Calculated properties

Formula & Symmetry & Theory & Result \\
\hline
MnNi$_2$Si & Pmmn, No. 59 & r2SCAN & volume of the conventional unit cell 90.64 Å³; number of formula units Z 2 \\
VMgLiF$_7$ & C222$_1$, No. 20 & r2SCAN+U & unit cell volume (Z = 4) 440.4 Å³ \\
spinel Ti$_2$LiO$_4$ & Fd-3m, No. 227 & HSEsol & volume of the conventional unit cell 582.4 Å³; number of formula units Z 8 \\
Te & Pm-3m, No. 221 & PBE & conventional cell volume (1 atom) 32.74 Å³; volume per atom 32.74 Å³ \\
HgMg$_3$B$_6$O$_{13}$ & Cmc2$_1$, No. 36 & r2SCAN & unit cell volume 864.8 Å³; number of formula units Z 4 \\
Sn$_2$BeMgAs$_4$ & I-4, No. 82 & r2SCAN & volume of the unit cell (16 atoms) 397.0 Å³ \\
PtSr$_2$Rb$_3$O$_6$ & C2/m, No. 12 & r2SCAN & volume of the unit cell (Z = 2) 413.5 Å³ \\
MoSi2-type AlAu$_2$ & - & PBEsol & cell volume 96.85 Å³; number of formula units Z 2 \\